| Formula | Space group | Theory | Result |
|---|---|---|---|
| orthorhombic Cl<sub>4</sub>CsLa | Pnma, #62 | r2SCAN+rVV10 | mean Bader basin volume V<sub>Bader</sub> of Cs 36.1 Å3; mean Bader basin volume V<sub>Bader</sub> of La 20.0 Å3; mean Bader basin volume V<sub>Bader</sub> of Cl 29.3 Å3 |
| rhombohedral Hf<sub>5</sub>S<sub>8</sub> | R-3m, #166 | r2SCAN | worst-axis ρ<sub>0λ</sub> 24.4 ×10⁻¹⁶ Ω m² |
| Zr4AlC2As | P-6m2 | SG4 | density of states within about 0.2 eV of the Fermi energy 0.511 states/eV per atom |
| monoclinic Ge<sub>2</sub>La<sub>6</sub>N | P2<sub>1</sub>/c, #14 | r2SCAN | first-neighbor distance r(La–N) 2.57 Å; first-neighbor distance r(La–Ge) 3.09 Å |
| LaNiPdGa | R3m | r2SCAN | rigidity modulus 28.8 GPa; tensile modulus 78.1 GPa; Poisson's ratio ν 0.36; volumetric mass density 7.95 g/cm^3; inverse volume compressibility 89.8 GPa; universal elastic anisotropy index 0.62 |
| EuCu6P2 | P4/mmm, No. 123 | r2SCAN | atomic volume 14.5 A^3/atom |
| rock-salt scandium monoselenide | - | r2SCAN | 1D u<sub>rms</sub>(Sc) at 0 K 0.055 Å; 1D u<sub>rms</sub>(Se) at 0 K 0.041 Å |
| rhombohedral Pu<sub>3</sub>S<sub>8</sub>TiTl<sub>4</sub> | R-3m, #166 | r2SCAN+rVV10 | average Tl Bader charge 0.60 e; average Pu Bader charge 1.78 e; average Ti Bader charge 1.73 e; average S Bader charge -1.18 e |